Simulation summary

When BaZnGa (Cmce) is calculated with DFT-r2SCAN, the D(EF) is 0.74 per eV per atom.
When In2Se3 (R-3c) is calculated with r2SCAN+rVV10, the ε″ (interband, 3 eV) is 13 and the ε″ (interband, 5 eV) is 12.
When VFeCoRh (#119) is calculated with DFT-r2SCAN, the magnetization is 0.77 T and the P(EF) is -46 %.
We ran r2SCAN+U on LiMg5Ni2O8 (#71) and found that its theoretical E_gap is 0.4 eV.
We ran DFT-r2SCAN on ZnGa2GeP4 (#82) (temperature: 300) and found that its max. principal κL (300 K, BTE, r2SCAN) is 62.11 W/(m K), its isotropic average of the lattice thermal conductivity tensor at 300 K without isotopic disorder (phonon Boltzmann equation, r2SCAN meta-GGA) is 66.13 W/(m K), its 4ph scattering rate Γ_4ph normalised by the total rate for heat-carrying modes at 300 K (BTE with r2SCAN force constants) is 11.1 %, its Λ50 at 300 K (phonon BTE, r2SCAN) is 589.9 nm, its r2SCAN-BTE κl ∥ a at 300 K is 62.11 W/(m K) and its lattice contribution to the thermal conductivity along b at 300 K (Boltzmann transport, r2SCAN meta-GGA) is 62.11 W/(m K).
We ran r2SCAN+rVV10 on Eu2Cd2As3 (#12) and found that its normalized first moment of the occupied As 4s projected density of states about EF is -11.36 eV, its occupation n_4p per As atom is 4.0 and its normalized first moment of the occupied As 4p projected density of states about EF is -3.16 eV.
When Fe2VO3(PO4) (Cm) is calculated with r2SCAN+U, the NV (300 K) is 2.3e+20 cm⁻³, the energy offset ΔE to the next same-spin valence band is 0.32 eV and the separation of the valence-band edges of the two spin channels is 1.16 eV.
When FrK2H3 (#164) is calculated with r2SCAN+rVV10, the energy above the convex hull is 19 meV per atom, the crystallographic density Dx is 3.30 g/cm^3 and the E_form (SOC) is -0.265 eV per atom.